formula, space group, method, remark, result
orthorhombic Na3Pd4As4, #47, r²SCAN, -, unit-cell volume (11 atoms) 216.8 Å³
hexagonal WMoS4, #187, GFN1-xTB (tight binding), doubtful: it relaxed to a cell whose proportions differ from the given one's by over 8%, conventional cell volume 103.8 Å³; number of formula units Z 1
tetragonal Ca3Zn2Ga, #123, HSE, -, cell volume (Z = 1) 151.7 Å³
trigonal SiGe11, #156, PET-MAD-S 1.6 (machine-learned potential), -, volume of the conventional unit cell 272.6 Å³; number of formula units Z 1
trigonal CuZnTe2, #156, SevenNet-l3i5 (machine-learned potential), -, cell volume (4 atoms) 109.7 Å³; volume per atom 27.41 Å³
A15 Nb3Al, -, PET-MAD-S 1.6 (machine-learned potential), -, unit-cell volume 140.1 Å³; number of atoms in the cell 8
tetragonal Ga2Al2Sb3As, #115, r2SCAN+rVV10, -, cell volume 216.9 Å³; number of formula units Z 1
hcp Zn, -, WC, -, unit cell volume (2 atoms) 28.13 Å³
tetragonal Fe6AlGaSi4, #139, HSE, -, conventional cell volume 249.7 Å³; number of formula units Z 2; volume per atom 10.40 Å³
monoclinic Sc8Ag2Sn, #12, r²SCAN, -, unit-cell volume (Z = 2) 496.8 Å³
triclinic Sn17Te7S24Cl20, #1, r2SCAN+rVV10, -, volume of the conventional unit cell (Z = 1) 1944 Å³
hexagonal CaZrO2, #194, r2SCANh, -, volume of the conventional unit cell (Z = 2) 100.0 Å³
rhombohedral ordered Ge0.75Sn0.25Te, #166, MACE-MPA-0 (machine-learned potential), -, "cell volume V (hexagonal axes, 24 atoms) 681.6 Å³; volume per atom 28.40 Å³"
wolframite-type ScNbO4, P2/c, MACE-MPA-0+D3(BJ) (machine-learned potential), -, cell volume V (Z = 2) 141.9 Å³
trigonal InGa2AsSb2, #156, SevenNet-0 (machine-learned potential), -, cell volume (Z = 1) 179.4 Å³
sulvanite-type Cu3NbS4, -, r²SCAN, -, unit cell volume (Z = 1) 164.9 Å³; volume per atom 20.62 Å³
ScAlO3, I4/mcm, DFT-LDA, -, cell volume V (20 atoms) 179.7 Å³; volume per atom 8.987 Å³
Cs2CuHg2O4, P-1, r2SCAN+rVV10, -, conventional cell volume 206.5 Å³; number of atoms in the cell 9
tetragonal Tl2HgSiSe4, #121, HSE, -, cell volume (16 atoms) 449.0 Å³
TiNbSe4, C2/m, GFN1-xTB (tight binding), -, cell volume V 515.3 Å³; number of formula units Z 4
cubic AlSb, #216, RPBE, -, volume of the conventional unit cell (Z = 4) 246.7 Å³; volume per atom 30.83 Å³
Cu2AlInSe4, I-4, GGA-PBEsol, -, unit-cell volume 361.7 Å³; number of formula units Z 2
monoclinic MgSeO3, #11, r2SCAN+rVV10, -, unit cell volume 115.1 Å³; number of atoms in the cell 10
Tl3Sr2US6, C2/m, r2SCAN+rVV10, -, unit cell volume 666.7 Å³; number of atoms in the cell 24
KCd2InTeSe3, Cm, GGA-PBEsol, -, volume of the unit cell (Z = 2) 501.5 Å³
monoclinic NaNbO2F2, #7, r²SCAN, -, volume of the conventional unit cell 159.0 Å³; number of formula units Z 2; volume per atom 13.25 Å³
tetragonal SmAg2Si2, #139, r²SCAN, -, unit-cell volume 187.5 Å³; number of atoms in the cell 10
monoclinic CaPbHgO2Cl2, #8, GGA-PBEsol, -, unit cell volume (14 atoms) 284.6 Å³
rhombohedral Cu3VTe3Se, #160, HSE, -, "unit cell volume (hexagonal axes, 24 atoms) 616.8 Å³"
monoclinic YSc2In3N6, #8, GGA-PBEsol, -, unit cell volume (24 atoms) 296.3 Å³
Pt2PdSi, Fmmm, GGA-PBEsol, -, volume of the conventional unit cell 456.6 Å³; number of formula units Z 8
monoclinic WSSe, #12, rev-vdW-DF2, -, volume of the unit cell 470.1 Å³; number of atoms in the cell 24